{"formula": "PrGeO", "sg": "R-3m", "xc": "DFT-r2SCAN", "unit cell volume (hexagonal axes) [Å³]": 362.7, "number of formula units Z": 6}
{"formula": "copper indium selenide (CuInSe2)", "sg": "C2", "xc": "r2SCAN+D3(BJ)", "unit cell volume (Z = 2) [Å³]": 186.7}
{"formula": "WNi8", "sg": "I4/mmm", "xc": "DFT-r2SCAN", "unit cell volume [Å³]": 197.2, "number of atoms in the cell": 18}
{"formula": "CaAu2AgZn2", "sg": "P-3m1", "xc": "MACE-MPA-0 (machine-learned potential)", "unit cell volume [Å³]": 118.9, "number of atoms in the cell": 6, "volume per atom [Å³]": 19.82}